Lanthanum incorporated on the barium sublattice (La_{Ba}) in hexagonal barium niobium oxide (Ba₄Nb₂O₉) (P6₃/m) (Wyckoff 2b, (x, y, z) = (0, 0, 0)) was studied in HSE06, where its (+/3-) transition level above the valence band equals 4.36 eV and its (+/3-) transition level below the conduction band equals 0.79 eV. Within DD-RSH-CAM, As vacancy in Ca3AsN (Pnma) (remark: further charges may be stable) is found to have a (3+/2+) triple donor level above the valence band of 0.11 eV, a (3+/2+) triple donor level below the conduction band of 1.81 eV, a (2+/+) double donor level above the valence band of 0.61 eV, a (2+/+) double donor level below the conduction band of 1.31 eV, a (+/0) donor level above the valence band of 1.92 eV and a (+/0) donor level below the conduction band of 0.00 eV. Within HSE06, an aluminum vacancy (V_{Al}) in kappa-aluminum(III) oxide (Wyckoff position 4a (0.18, 0.35, 0.2)) is found to have a (2+/+) double donor level above the valence band of 0.78 eV, a (2+/+) double donor level below the conduction band of 6.22 eV, a (+/2-) transition level above the valence band of 1.67 eV, a (+/2-) transition level below the conduction band of 5.33 eV, a (2-/3-) triple acceptor level above the valence band of 1.85 eV and a (2-/3-) triple acceptor level below the conduction band of 5.15 eV. A phosphorus vacancy (V_{P}) in tetragonal magnesium beryllium tin phosphide (MgBeSn₂P₄) (I4̄) was studied in DD-RSH-CAM, where its (+/0) donor level above the valence band equals 0.68 eV, its (+/0) donor level below the conduction band equals 1.31 eV, its (0/-) acceptor level above the valence band equals 1.04 eV and its (0/-) acceptor level below the conduction band equals 0.94 eV. The hydrogen interstitial (Hᵢ) in triclinic sodium phosphide (NaP₁₅) (P1̄) was studied in HSE06, where its (+/-) transition level above the valence band equals 1.57 eV and its (+/-) transition level below the conduction band equals 0.47 eV. Holmium incorporated on the cadmium sublattice (Ho_{Cd}) in monoclinic Cd₂Mg₂TeSe₃ (C2) was studied in r2SCAN+rVV10 with HSE06 band edges (remark: 4f levels left out), where its (+/0) donor level above the valence band equals 2.35 eV and its (+/0) donor level below the conduction band equals 0.04 eV. Within r2SCAN with HSE06 band edges, interstitial Ca in K2NiF4-type Ca2SiO4 (I4/mmm) (remark: further charges may be stable) is found to have a (2+/+) double donor level above the valence band of 5.16 eV, a (2+/+) double donor level below the conduction band of 0.97 eV, a (+/0) donor level above the valence band of 5.64 eV and a (+/0) donor level below the conduction band of 0.49 eV. Within HSE06, interstitial strontium (Srᵢ) in tetragonal strontium titanium trioxide (I4/mcm) (remark: By its imaginary polar vibration the perfect crystal would distort at 0 K, and these numbers are for the undistorted form) is found to have a (2+/+) double donor level above the valence band of 3.39 eV, a (2+/+) double donor level below the conduction band of 0.00 eV, a (+/0) donor level above the valence band of 3.39 eV and a (+/0) donor level below the conduction band of 0.00 eV. Magnesium incorporated on the yttrium sublattice (Mg_{Y}) in weberite-type TaY₃O₇ (C222₁) (on the 8c site with fractional coordinates (0.23, 0.27, 0.26)) was studied in HSE06, where its (3+/2+) triple donor level above the valence band equals 0.73 eV, its (3+/2+) triple donor level below the conduction band equals 4.41 eV, its (2+/+) double donor level above the valence band equals 1.00 eV, its (2+/+) double donor level below the conduction band equals 4.14 eV, its (+/-) transition level above the valence band equals 1.11 eV and its (+/-) transition level below the conduction band equals 4.03 eV. Within HSE06, the vacancy-carbon pair (V_{O}–C_{O}) in alpha-quartz silicon(IV) oxide (remark: C_O–v_O(0) has rearranged away from the named sites; C_O–v_O(-1) has rearranged away from the named sites) is found to have a (0/-) acceptor level above the valence band of 4.38 eV and a (0/-) acceptor level below the conduction band of 3.40 eV. Within r2SCAN+rVV10 with HSE06 band edges, nitrogen incorporated on the selenium sublattice (N_{Se}) in orthorhombic Cd₄SeS₃ (Pmn2₁) (remark: further charges may be stable) is found to have a (0/-) acceptor level above the valence band of 0.54 eV and a (0/-) acceptor level below the conduction band of 1.51 eV. Within HSE06, Sb on Ge's site in Ag2MgGeO4 (I-4) is found to have a (+/0) donor level above the valence band of 1.93 eV and a (+/0) donor level below the conduction band of 0.05 eV.